DFT results

At the r2SCAN meta-GGA level, tetragonal Ir2CrMg in P4/mmm shows an average Bader charge of Mg of 1.61 e, an average Bader charge of Cr of 1.13 e and an average Bader charge of Ir of -1.37 e.
According to r2SCAN with HSE06 band edges, a S interstitial in alpha-sodium antimony disulfide (in the growth limit that most favours this defect) (remark: further charges may be stable) has a defect formation energy E^f for a mid-gap Fermi level of 0.95 eV.
At the DFT (PBEsol) level, orthorhombic Ni4ZrHf2Si4 in Immm shows a DOS within ~0.4 eV of EF of 0.376 states/eV per atom, a G_VRH of 120.2 GPa, an isotropic Young's modulus in the Voigt–Reuss–Hill (VRH) scheme of 297.4 GPa, a Poisson's ratio νH in the Hill approximation of 0.237, a polycrystalline longitudinal sound velocity of 6.325 km s⁻¹ and an isotropic aggregate VS of 3.713 km s⁻¹.
According to r2SCAN meta-GGA, tetragonal Pt5Nb3 in P4/mmm has an average volume per atom of 16 Å³ per atom.
At the r2SCAN meta-GGA level, orthorhombic Al5Ag3 in Amm2 shows an electronic density of states at the Fermi level N(EF) of 0.31 per eV per atom.
At the r2SCAN+U level, Na4Al3Cr(P2O7)4 in P1 shows a principal EFG component Vzz at the Cr site of -0.92 ×10²¹ V/m², a (Vxx − Vyy)/Vzz at the Cr site of 0.66, an unsigned quadrupole coupling constant (QCC) of Cr of 3.35 MHz and a highest nuclear quadrupole resonance frequency of chromium of 1.79 MHz.
At the r2SCAN meta-GGA level, Ir-193 Mossbauer data on tetragonal GaIrRhNb in I-4m2 shows an Ir Mössbauer isomer shift with respect to iridium metal of 0.28 mm/s.
At the r2SCAN with spin–orbit coupling level, triclinic Ti2Ba5N6 in P-1 shows a thermopower S (undoped, best-conducting direction, 900 K) of -792 uV/K, an intrinsic thermopower along the second most conductive direction at 900 K of -747 uV/K and a zero-doping Seebeck coefficient at 900 K in the third most conductive principal direction of -640 uV/K.